When Zr₃ZnC (space group Pm3̄m) is calculated with PET-MAD-S 1.6 (machine-learned potential), the unit cell volume is 91.50 Å³, the number of formula units Z is 1 and the volume per atom is 18.30 Å³. When PdAgCuBi (space group P3m1) is calculated with PET-OMAD-S (machine-learned potential), the unit cell volume is 73.59 Å³ and the number of atoms in the cell is 4. We ran DFT-r2SCAN on Cs3ReO4 (space group I-42m) and found that its unit cell volume (16 atoms) is 385.2 Å³ and its volume per atom is 24.07 Å³. When Cs₃KZn₂Br₈ (space group P3̄m1) is calculated with r²SCAN+rVV10, the unit cell volume is 526.8 Å³, the number of formula units Z is 1 and the volume per atom is 37.63 Å³.